Sr3HfTi2O9 (P-3m1, #164) by r2SCAN meta-GGA => r2SCAN E_g w/o SOC 2.69 eV
Li2GaAlSi2O8·2H2O (P21, #4) by r2SCAN meta-GGA => r2SCAN E_g w/o SOC 5.22 eV